1. cubic Ra4Al6O13 (I-43m, cubic), temperature: 300: Boltzmann equation in PET-MAD, on a structure that the potential relaxed and DFT didn't share of the lattice thermal conductivity that is tunnelling between modes at 300 K by the Boltzmann equation in a learned potential 23.87 %, share of the heat-carrying phonons' scattering that is by four-phonon collisions at 300 K by the Boltzmann equation in a learned potential 6.1 %, free path beyond which half of the heat is carried at 300 K by the Boltzmann equation in a learned potential 7.2 nm, lattice thermal conductivity along a at 300 K by the Boltzmann equation in a learned potential 1.72 W/(m K), lattice thermal conductivity along b at 300 K by the Boltzmann equation in a learned potential 1.72 W/(m K), lattice thermal conductivity along c at 300 K by the Boltzmann equation in a learned potential 1.72 W/(m K)
2. orthorhombic BeGe3O7 (Cmcm, orthorhombic), temperature: 300: Boltzmann equation in PET-MAD, on a structure that the potential relaxed and DFT didn't share of the lattice thermal conductivity that is tunnelling between modes at 300 K by the Boltzmann equation in a learned potential 1.60 %, share of the heat-carrying phonons' scattering that is by four-phonon collisions at 300 K by the Boltzmann equation in a learned potential 2.8 %, free path beyond which half of the heat is carried at 300 K by the Boltzmann equation in a learned potential 80.0 nm, lattice thermal conductivity along a at 300 K by the Boltzmann equation in a learned potential 42.26 W/(m K), lattice thermal conductivity along b at 300 K by the Boltzmann equation in a learned potential 14.88 W/(m K), lattice thermal conductivity along c at 300 K by the Boltzmann equation in a learned potential 23.61 W/(m K)